Calculated properties

[MACE-MPA-0+D3(BJ) (machine-learned potential)] BaSr2Sc2O6 (I4/mmm): mean atomic volume = 15.9 A^3/atom
[DFT (r2SCAN)] tetragonal NiCu3Al4 (P4/mmm, #123) (remark: without LO-TO splitting): highest Γ-point phonon frequency = 362 cm^-1
[DFT (r2SCAN)] tetragonal ZrPt2Ni (P4/mmm, #123): frequency of the lowest Γ-point optical mode (negative values denote imaginary frequencies) = 100.2 cm^-1
[vdW-DF-cx] tetragonal AuIn2 (I4/mcm, #140) (remark: doubtful: it includes the strain energy of another functional's geometry): heat of formation = -0.15 eV/atom [lab value: AuIn2 (Fm-3m): formation enthalpy = -18 kcal/mol (298.15 K)]
[r²SCAN+U] monoclinic K3BaCe2O6 (C2/m, #12): principal component of the electric field gradient at the barium site = 20.1 ×10²¹ V/m², asymmetry parameter of the electric field gradient at Ba = 0.03, magnitude of e²qQ/h at the Ba site = 114 MHz, highest Ba NQR frequency = 57.2 MHz
[MACE-MPA-0 (machine-learned potential)] hexagonal TaTi2C (P6_3/mmc, #194) (remark: doubtful: the cell is unstable against strain in DFT): VRH shear modulus G = 23.38 GPa, polycrystalline Young's modulus (Hill) = 67.27 GPa, C11 = 263.1 GPa, C12 = 220.6 GPa, C13 = 113.5 GPa, C33 = 248.8 GPa
[r²SCAN with spin–orbit coupling] C15H13NO2 (P-1): energy separation of the spin-split valence bands = 0.00 meV, spin-splitting coefficient α_VB = 0.00 eV Å, conduction-band spin splitting = 0.00 meV, conduction-band spin-splitting coefficient α = 0.00 eV Å
[r²SCAN+U] Zn2GeO4 (I-42d), no spin: heat of formation = -1.82 eV/atom
[r²SCAN+rVV10] monoclinic NiTe2Se2 (C2/m, #12): calculated bandgap in the monolayer limit = 0.00 eV
[HISS] tetragonal W5Nb3 (P-4m2, #115) (remark: doubtful): density of states within about 0.2 eV of the Fermi energy = 0.659 states/eV per atom
[r²SCAN shifted to the HSE06 gap] NH6PO4 (I-42d): static index of refraction (electronic only) = 1.52, optical dielectric constant = 2.30, index of refraction at 589 nm = 1.52, birefringence Δn at long wavelengths = 0.061, Δn(589 nm) = 0.062, Abbe number (ν_d) = 86 [lab value: refractive index = 1.48 (at 546 nm), size of the birefringence = 0.045 (single crystal, green light, optically negative)]
[DFT (r2SCAN)] SnCl2F (I4/mmm), at 2 GPa: calculated smallest valence-to-conduction band gap at the same k-point = 2.219 eV
[r²SCAN+rVV10] tetragonal K2MgSiSe4 (I-42m, #121): electron effective mass = 0.55 mₑ
[DFT (r2SCAN)] tetragonal NbPd12Au3 (P4/mmm, #123): nearest-neighbour bond length d(Nb–Pd) = 2.73 Å, shortest Pd–Pd distance = 2.73 Å, nearest-neighbour bond length d(Pd–Au) = 2.80 Å
[r²SCAN+rVV10] cubic SrTl (110) deposited on tetragonal InGaP2 (112) [zincblende (110)], fit 2 (remark: this method failed a lab check: work of separation): work of separation W_sep = 1.42 J m-2
[vdW-DF3-opt2] cubic Na3VTe4 (I-43m, #217): heat of formation = -0.56 eV/atom
[r²SCAN with HSE06 band edges] baddeleyite-type HfO2, point defect Se_{O}, site 4e at 0.43 0.17 0.66, in the growth that favours it most (remark: further charges may be stable): formation energy ΔE_f with the Fermi level at the center of the bandgap = 3.29 eV
[r²SCAN+rVV10] P4/mmm PdHg(111) on Pnma YF3(010): minimum atom–atom distance between film and substrate = 2.44 Å, interface dipole barrier = 0.46 eV
[DFT (r2SCAN)] rhombohedral NiMnTe3 (R-3, #148): N(E_F) including spin-orbit coupling = 0.60 per eV per atom
[DFT (r2SCAN)] tetragonal Rh5Cu (P4/mmm, #123), at 4 GPa: density of states within about 0.2 eV of the Fermi energy = 1.236 states/eV per atom
[DFT (r2SCAN)] tetragonal CdAs2 (I4_122, #98): binding energy E_b of the Frohlich hole polaron = 5 meV, Fröhlich polaron binding energy E_p (electron) = 6 meV
[DFT (r2SCAN)] tetragonal CaAgAl6 (P4/mmm, #123): absorption cross section per unit volume of a small sphere in water from 400 to 700 nm = 8.1 μm²/μm³, absorption cross section per unit volume of a small sphere in water from 700 to 1350 nm = 4.2 μm²/μm³
[r²SCAN+rVV10] monoclinic C19H11Cl2F3N4O (Cc, #9): average QTAIM charge of C = 0.34 e, average QTAIM charge of H = 0.12 e, average QTAIM charge of O = -1.24 e, average QTAIM charge of N = -1.04 e, average QTAIM charge of Cl = -0.18 e, average QTAIM charge of F = -0.68 e
[DFT (r2SCAN)] orthorhombic CsAu (Cmcm, #63): principal component of the electric field gradient at the cesium site = -4.10 ×10²¹ V/m², asymmetry parameter of the electric field gradient at Cs = 0.38, magnitude of e²qQ/h at the Cs site = 0.340 MHz, highest Cs NQR frequency = 0.072 MHz
[PBEsol+DMFT] orthorhombic Pd4Ni (Immm, #71): maximum dynamically screened moment of a d shell in the paramagnetic state = 0.776 μ_B, max. instantaneous d moment = 1.059 μ_B
[r²SCAN+rVV10] tetragonal LiZnPSe4 (I-4, #82): √⟨u_c²⟩ of Se at 298 K = 0.145 Å, rms thermal displacement of Se atoms normal to the c axis at 298 K = 0.121 Å
[r²SCAN+U] triclinic Ba2Cu2CrF12 (P-1, #2): nearest-neighbour bond length d(Cu–F) = 1.85 Å, nearest-neighbour bond length d(Cr–F) = 1.88 Å, nearest-neighbour bond length d(Ba–F) = 2.69 Å
[DFT (r2SCAN)] orthorhombic Zn2NiO4 (110) (Imma, #74), outermost layer Zn, subsurface ZnNiO4 and, on the other side, outermost layer ZnNiO4, subsurface Zn: mean specific surface energy = 1.04 J m-2, tensile surface stress averaged over both faces and all in-plane directions = 2.0 N/m
[DFT (r2SCAN)] tetragonal La2Rh3IrGa4 (P-4m2, #115): mean atomic volume = 18.8 A^3/atom
[DFT-PBEsol] tetragonal CuAuCdGeTe4 (I-4, #82): VRH shear modulus G = 18.03 GPa, polycrystalline Young's modulus (Hill) = 48.58 GPa, C11 = 69.16 GPa, C12 = 46.25 GPa, C13 = 45.30 GPa, C33 = 64.45 GPa
[DFT (r2SCAN)] tetragonal TiTa5W2 (I4/mmm, #139): Drude plasma frequency = 5.90 eV, √⟨v_F²⟩ = 4.38 ×10⁵ m/s, ρλ = 6.64 ×10⁻¹⁶ Ω m², minimum unscreened plasma frequency = 4.73 eV, maximum Drude plasma frequency = 6.41 eV, ρ_0λ along the best axis = 5.65 ×10⁻¹⁶ Ω m²
[HSE06 with spin–orbit coupling] cubic CaSnF6 (Fm-3m, #225), hole carriers (remark: The holes are so heavy that they may hop rather than move in bands, which the calculation assumes): Seebeck coefficient at 600 K and a carrier concentration of 1e+18 cm⁻³ = 876 μV/K, Seebeck coefficient at 600 K and a carrier concentration of 1e+19 cm⁻³ = 678 μV/K, Seebeck coefficient at 600 K and a carrier concentration of 1e+20 cm⁻³ = 480 μV/K, Seebeck coefficient at 600 K and a carrier concentration of 1e+21 cm⁻³ = 280 μV/K